DFT results

compound	space group	case	theory	remark	result
PoO2	Fm-3m, cubic	Po vacancy, growth conditions giving the lowest defect formation energy	r²SCAN with HSE06 band edges	-	energy of defect formation with the Fermi level at the gap centre 2.07 eV
moganite (SiO2)	C2/c	F on O's site, site 8f at 0.11 0.16 0.93	DD-RSH-CAM	further charges may be stable	(+/−) transition level above the valence band 7.45 eV; (+/−) transition level below the conduction band 3.43 eV
Rb4AuH3	Pmmm, orthorhombic	-	HSE06	-	calculated band gap 2.76 eV
amorphous Si0.291C0.709:H (14 at.% H, 2.290 g/cc)	-	-	r²SCAN+rVV10	a learned potential made the glass	Cahill-Watson-Pohl minimum thermal conductivity at T = 300 K 1.6 W/(m K); Cahill-Pohl lower limit to the thermal conductivity at high T 2.3 W/(m K); longitudinal sound velocity 9.25 km/s; S-wave velocity 5.34 km/s
RuCu3	Pmmm, orthorhombic	-	HSE06	-	calculated band gap 0.00 eV
MoPt2Cu	P4/mmm, tetragonal	-	PBEsol	without LO-TO splitting	highest optical phonon frequency at Γ 243 cm^-1
ZnSe	P6_3mc, hexagonal	-	r2SCAN	-	C11 108 GPa; C12 49.2 GPa; C13 37.4 GPa; C33 122 GPa; C44 25.8 GPa
Hf2Co3Ge	P6_3/mmc, hexagonal	-	SevenNet-0 (machine-learned potential)	-	bulk modulus K 189 GPa
Y2ScN3	P-3m1	-	r2SCAN	-	valence-band separation Ev1 − Ev2 0.01 eV
Cd (0001)/V2C (110) interface	-	-	r²SCAN+rVV10	-	work of separation 2.43 J/m2; work of adhesion (limited to the metal's work of cohesion) 0.92 J/m2; contact angle 0 °; interface spacing 1.83 Å
amorphous HfAlTaOx (Hf:Al:Ta = 58:25:17)	-	-	r²SCAN+rVV10	a learned potential made the glass	isochoric specific heat capacity from harmonic phonons at 500 K 0.375 J/g·K; isochoric specific heat capacity from harmonic phonons at 600 K 0.390 J/g·K
Cu4Cd2TiSnSe4Te4	Amm2, orthorhombic	-	r2SCAN	-	me* 0.12 m_0
RbLiHfS3	Cmcm, orthorhombic	600 K	r2SCAN	-	lattice thermal conductivity along the a axis 1.8 W/(m K); lattice thermal conductivity along the b axis 0.51 W/(m K); lattice part of the thermal conductivity along c 1.6 W/(m K)
LiNbO3-type ZnSnO3	R3c	(11-23) surface	r2SCAN	may be polar	specific surface energy 1.73 J/m2
Ca2Ti2O5	Pmmm, orthorhombic	-	r2SCAN	-	average volume per atom 12.6 Å^3/atom
InGaSbAs	P4/nmm, tetragonal	-	r2SCAN	-	ρ 6.618 g cm⁻³; mean nearest-neighbour distance 2.764 Å; length of lattice vector a 5.658 Å; c-axis length 5.975 Å; Sb–neighbour distance averaged over the 5 closest atoms 2.810 Å; As–neighbour distance averaged over the 5 closest atoms 2.859 Å
ScTiRh6	P4/mmm, tetragonal	-	r2SCAN	-	C11 323 GPa; C12 177 GPa; C13 175 GPa; C33 320 GPa; C44 144 GPa; C66 151 GPa
SrCaTi2Ge2O10	P2_1, monoclinic	-	r2SCAN	-	bulk modulus K 115 GPa
ZrNi4Cd	F-43m, cubic	-	r2SCAN	-	minimum Ni–Ni interatomic distance 2.41 Å; distance between the nearest nickel and cadmium atoms 2.83 Å; distance between the nearest zirconium and nickel atoms 2.83 Å
Cu2PbSe2Te	Imm2, orthorhombic	-	PET-MAD-S 1.6 (machine-learned potential)	-	G_Hill 12.53 GPa; Young's modulus (Voigt–Reuss–Hill average) 34.84 GPa; VRH Poisson's ratio 0.390; isotropic aggregate VP 3.250 km/s; polycrystalline transverse sound velocity 1.379 km/s; Debye temperature derived from elastic moduli 156.6 K
beta-AuSe	C2/m, monoclinic	hole carriers	HSE06 + SOC	-	thermoelectric power at 900 K and a carrier density of 1e+18 cm⁻³ -59 uV/K; thermoelectric power at 900 K and a carrier density of 1e+19 cm⁻³ -28 uV/K; thermoelectric power at 900 K and a carrier density of 1e+20 cm⁻³ 165 uV/K; thermoelectric power at 900 K and a carrier density of 1e+21 cm⁻³ 94 uV/K
Ca2Rh2Zn	C2/c, monoclinic	-	r2SCAN	-	imaginary part of the interband dielectric function at 3 eV 11; imaginary part of the interband dielectric function at 5 eV 4.0
Cd4OS3	I-42m, tetragonal	-	r²SCAN+rVV10	-	average volume per atom 22.4 Å^3/atom
a-Ta0.6Ge0.4O2.3 in contact with 4H-SiC	-	-	r²SCAN with hybrid band edges	a learned potential made the glass	VBO (4H-SiC − Ta0.6Ge0.4O2.3) 2.49 eV